[r2SCAN+rVV10] triclinic C8H4FN3O3 in P-1: NN H–N separation = 1.03 Å, NN C–H separation = 1.08 Å, NN C–O separation = 1.23 Å, NN O–N separation = 1.23 Å, NN C–N separation = 1.30 Å, NN C–F separation = 1.33 Å
[r2SCAN+rVV10] monoclinic W4Sc3CoY4O24 in Cc: shear modulus G = 88 GPa, modulus of elasticity in tension = 227 GPa
[HSE06 with spin–orbit coupling] orthorhombic NbLa3O7 in Pnma, electron transport: Seebeck coefficient (1e+18 cm⁻³ doping, 300 K) = -665 μV K⁻¹, Seebeck coefficient (1e+19 cm⁻³ doping, 300 K) = -466 μV K⁻¹, Seebeck coefficient (1e+20 cm⁻³ doping, 300 K) = -270 μV K⁻¹, Seebeck coefficient (1e+21 cm⁻³ doping, 300 K) = -82 μV K⁻¹
[r2SCAN+rVV10] monoclinic PmPrTl2Se4 in P2/m: electron effective mass m* = 0.79 m0
[r2SCAN meta-GGA] Cu3Te2S in Cmcm: imaginary part of the dielectric constant due to interband transitions at 0.5 eV = 27, imaginary part of the dielectric constant due to interband transitions at 0.75 eV = 13, imaginary part of the dielectric constant due to interband transitions at 1 eV = 8.5, imaginary part of the dielectric constant due to interband transitions at 1.25 eV = 7.2, imaginary part of the dielectric constant due to interband transitions at 1.5 eV = 6.7, imaginary part of the dielectric constant due to interband transitions at 2 eV = 13
[r2SCAN+rVV10] triclinic C17H15BrO3S in P-1: calculated minimum direct energy gap = 3.45 eV
[r2SCAN+rVV10] C6O3N6 in P21/c: density ρ = 1.84 g/cm3, energy above the convex hull of competing phases = 765 meV per atom, atomization energy per atom = 5.24 eV/atom
[r2SCAN meta-GGA] tetragonal Al5Ni2Sc in I4/mmm: absorptive part ε_2 of the interband dielectric function averaged from 800 to 2500 nm = 28